Calculated properties

Q: What does PBEsol give for Ca1 F6 Ni1 in R3̄ (+3% strain applied along the [11̄00] axis) (remark: without LO-TO splitting)?
A: The highest Γ-point phonon frequency is 624 cm^-1.

Task: estimate the HSE06 result for Ag5 F8 Sr1 in I4̄m2.
Answer: magnitude of the largest Ag magnetic moment within atomic spheres 0.55 μ_B

Q: What does r²SCAN+rVV10 give for Au3 Sb2 Sn2 in C2/m?
A: The reflectance at a wavelength of 450 nm is 71 %, the reflectance at a wavelength of 550 nm is 71 %, the reflectance at a wavelength of 633 nm is 71 % and the reflectance at a wavelength of 650 nm is 71 %.

Task: estimate the r²SCAN + spin-orbit coupling result for conduction electrons in Cd2 Mg1 S3 in Imm2.
Answer: max. power factor/τ (T = 300 K) 1.9 ×10¹⁰ W/(m K² s), max. power factor/τ (T = 600 K) 5.1 ×10¹⁰ W/(m K² s) and max. power factor/τ (T = 900 K) 9.2 ×10¹⁰ W/(m K² s)

Task: estimate the r²SCANh result for Ga7 P8 Sc1 in F4̄3m.
Answer: calculated SOC-corrected band gap 2.17 eV, theoretical density 3.87 g/cm³ and signed distance to the hull of all other phases (positive above) 121 meV atom⁻¹

Task: estimate the Kwant, on bands from HSE06 with spin-orbit coupling result for Sr2SbH in P4/mmm (donors: 5, acceptors: 5, bias: 0.3, permittivity: 16.5) (remark: or less, for an indirect gap, without phonons, with a chosen permittivity of 16.5).
Answer: forward peak current density of the tunnel junction -6 log₁₀ of A/cm²

Task: estimate the r2SCAN result for BaGe4O9 in P321.
Answer: single-crystal elastic constant C11 156 GPa, single-crystal elastic constant C12 68.7 GPa, single-crystal elastic constant C13 64.9 GPa, single-crystal elastic constant C33 183 GPa, single-crystal elastic constant C44 52.4 GPa and single-crystal elastic constant C14 3.7 GPa

Q: What does r²SCAN+rVV10 give for P2 Pd1 Sn4 in P2/m?
A: The compression modulus is 68 GPa.

Task: estimate the r2SCAN result for Al2 Cs2 O7 Sb2 in P3̄m1.
Answer: electronic part of the relative permittivity (ε_el) 3.05, ε_0 − ε_∞ 3.55, n 1.75, birefringence 0.081, reflectance in the transparent region below the gap 0.074 and optical polarizability 24.6 Å³ per formula unit

Task: estimate the r²SCAN+rVV10 result for 51.5Al₂O₃-28.8TiO₂-19.7BaO glass (mol%) (remark: a learned potential made the glass; this method failed its lab check; its conductivities tend to be low).
Answer: AF thermal conductivity at 600 K 1.27 W/mK

Task: estimate the SevenNet-l3i5 (machine-learned potential) result for Ru3Ni5 in Cmmm (remark: without LO-TO splitting).
Answer: highest Γ-point phonon frequency 278 cm^-1

Task: estimate the revTPSS result for Pb3CdS4 in P4/mmm.
Answer: calculated smallest valence-to-conduction band gap at the same k-point 0.288 eV

Q: What does r2SCAN give for K2 O17 Ti8 in C2/m?
A: The hull distance is 14 meV atom⁻¹, the cohesive energy is 6.45 eV/atom and the theoretical density is 3.43 g/cm³.

Task: estimate the r2SCAN result for TaPt3Al2 in P4/mmm.
Answer: density of states at the Fermi energy including spin-orbit interaction 0.52 per eV per atom and cohesive energy with SOC 5.88 eV/atom

Task: estimate the SevenNet-l3i5 (machine-learned potential) result for Ba3 In1 O1 in Pm3̄m (+3% biaxial strain parallel to (001)).
Answer: strain-induced change in total energy 8.351 meV atom⁻¹ and mean in-plane stress σ_∥ (positive = tensile) 1.222 GPa

Q: What does r2SCAN give for In1 Pt2 Sr5 in I4/mcm?
A: The 4d-projected local density of states at the Fermi level per eV per strontium atom is 0.26, the 5d-projected local density of states at the Fermi level per eV per platinum atom is 0.049, the 5s-projected local density of states at the Fermi level per eV per indium atom is 0.027 and the 5p-projected local density of states at the Fermi level per eV per indium atom is 0.57.

Task: estimate the r²SCAN+U result for cesium heptafluorotungstate(VI) in Pa3̄.
Answer: total magnetic moment per atom 0.00 μB per atom

Q: What does HSE06 give for Ce2 O2 Sn1 in I4/mmm?
A: The calculated band gap is 0.00 eV.

Q: What does r²SCAN+rVV10 give for Ba2 Ca1 La1 S4 in P2/m?
A: The single-crystal elastic constant C11 is 98.3 GPa, the single-crystal elastic constant C12 is 31.4 GPa, the single-crystal elastic constant C13 is 44.0 GPa, the single-crystal elastic constant C22 is 101 GPa, the single-crystal elastic constant C23 is 44.8 GPa and the single-crystal elastic constant C33 is 96.4 GPa.

Q: What does r²SCAN+rVV10 give for the rhombohedral molybdenum diboride (011̄2)/tetragonal hafnium oxide (101) interface?
A: The shortest distance across the interface is 1.47 Å and the potential step due to the interface dipole is -0.255 eV.

Task: estimate the r²SCAN+rVV10 result for R-3m CaGa2As2(10-14) on Fd-3m C(100).
Answer: interfacial work of separation 1.47 J/m², shortest distance across the interface 2.02 Å and potential step due to the interface dipole -1.86 eV

Q: What does HSE06 give for C₁₂H₈Br₂FeN₄ in Pnnm?
A: The calculated minimum direct band gap is 2.58 eV.

Task: estimate the PBEsol result for Y2PtCuAl4 in Amm2.
Answer: lowest zone-center optical phonon frequency (negative if imaginary) 105.0 cm^-1, electron-phonon coupling parameter 0.209 and mean free path of electrons at 300 K 11.58 nm

Task: estimate the r2SCAN result for Cu1 Er2 O14 S2 Te2 in P1̄.
Answer: total magnetic moment μ_tot excluding 4f electrons 0.00 μB per formula unit

Task: estimate the r²SCAN+rVV10 with HSE06 band edges result for ferroelectric orthorhombic hafnium oxide (100) contacted by tetragonal tungsten disilicide (001) (remark: this method failed a lab check: a barrier's change between two metals on one substrate).
Answer: barrier height Φ_Bn 1.37 eV and barrier height Φ_Bp 4.67 eV

Q: What does r²SCAN+rVV10 give for Cs2 Cu1 K2 Rb1 Sb2 in R3̄m?
A: The single-crystal elastic constant C11 is 34.8 GPa, the single-crystal elastic constant C12 is 11.9 GPa, the single-crystal elastic constant C13 is 4.1 GPa, the single-crystal elastic constant C33 is 47.7 GPa, the single-crystal elastic constant C44 is 6.6 GPa and the single-crystal elastic constant C14 is 4.7 GPa.

Task: estimate the r2SCAN result for C2 Cu1 Ti4 in Cmcm.
Answer: ħω_p (intraband, unscreened) 2.79 eV, lowest unscreened intraband plasma energy over electric-field directions 1.93 eV, lowest plasmon energy ħω_pl 16.40 eV, solar absorptance at zero transmittance 48 %, visible light transmittance of a 10 nm film 32 % and spectral width of the indefinite-permittivity range 0.00 eV

Task: estimate the r2SCAN result for Au2 Si1 Sr1 Zn1 in I4̄m2.
Answer: minimum gold–silicon bond distance d_min 2.54 Å, minimum gold–zinc bond distance d_min 2.54 Å and minimum strontium–zinc bond distance d_min 3.44 Å

Q: What does r²SCAN with HSE06 band edges give for a F vacancy in trigonal potassium hexafluorogermanate (growth conditions most conducive to defect formation)?
A: The defect formation energy at the valence band maximum (q = +1) is -4.18 eV, the defect formation energy at the valence band maximum (q = 0) is 1.48 eV and the defect formation energy at the valence band maximum (q = -1) is 7.69 eV.

Q: What does r²SCAN+U give for Ca1 Cu1 F8 Hg2 in P1̄?
A: The magnetic moment at the Cu site is 0.79 μ_B.

Q: What does r2SCAN give for As2 Fe1 Ir1 Sr1 in I4̄m2?
A: The calculated SOC-corrected band gap is 0.00 eV.

Task: estimate the r²SCAN+U result for titanium monoxide in P6̄2m.
Answer: zz component of the O electric-field-gradient tensor in its principal axis system -1.28 ×10²¹ V/m², O-site field-gradient asymmetry parameter 0.77, unsigned quadrupole coupling constant (QCC) of O 0.792 MHz and O NQR frequency ν_NQR (highest line) 0.218 MHz